Compound	Symmetry	Functional	Remark	Result
rock-salt YN	Fm-3m	r²SCAN with spin–orbit coupling	The undoped crystal's own electrons and holes change the coefficient by 10 μV/K or more up to 10¹⁸ per cm³ at 600 K and up to 10¹⁹ at 900 K, and the second set's often at heavier doping and lower temperature too. Those values, of which some even have their sign reversed, hang on the gap, and on giving electrons and holes the same relaxation time. r2SCAN usually makes a gap too narrow. HSE06 gives these bands a gap of 1.07 eV	number density of carriers of each sign without doping at 300 K 3.3e+14 per cm³; number density of carriers of each sign without doping at 600 K 2.4e+17 per cm³; number density of carriers of each sign without doping at 900 K 3e+18 per cm³
AgHg₂BS₄	Pmn2₁	r²SCAN with spin–orbit coupling	The undoped crystal's own electrons and holes change the coefficient by 10 μV/K or more up to 10¹⁸ per cm³ at 900 K, and the second set's often at heavier doping and lower temperature too. Those values hang on the gap, and on giving electrons and holes the same relaxation time. r2SCAN usually makes a gap too narrow. HSE06 gives these bands a gap of 1.63 eV	number density of carriers of each sign without doping at 600 K 2.5e+15 per cm³; number density of carriers of each sign without doping at 900 K 1.3e+17 per cm³
AgInSe₂	R3m	r²SCAN with spin–orbit coupling	The undoped crystal's own electrons and holes change the coefficient by 10 μV/K or more up to 10²⁰ per cm³ at 300 K, up to 10²¹ at 600 K and up to 10²¹ at 900 K, and the second set's often at heavier doping and lower temperature too. Those values, of which some even have their sign reversed, hang on the overlap, and on giving electrons and holes the same relaxation time. r2SCAN can close a real gap. HSE06 gives these bands no gap	number density of carriers of each sign without doping at 300 K 1.6e+20 per cm³; number density of carriers of each sign without doping at 600 K 2.4e+20 per cm³; number density of carriers of each sign without doping at 900 K 3.3e+20 per cm³
CdO	Fm-3m	r²SCAN with spin–orbit coupling	The undoped crystal's own electrons and holes change the coefficient by 10 μV/K or more up to 10¹⁹ per cm³ at 300 K, up to 10²⁰ at 600 K and up to 10²¹ at 900 K, and the second set's often at heavier doping and lower temperature too. Those values, of which some even have their sign reversed, hang on the gap, and on giving electrons and holes the same relaxation time. r2SCAN usually makes a gap too narrow. HSE06 gives these bands a gap of 0.88 eV	number density of carriers of each sign without doping at 300 K 3.1e+18 per cm³; number density of carriers of each sign without doping at 600 K 1.7e+19 per cm³; number density of carriers of each sign without doping at 900 K 4e+19 per cm³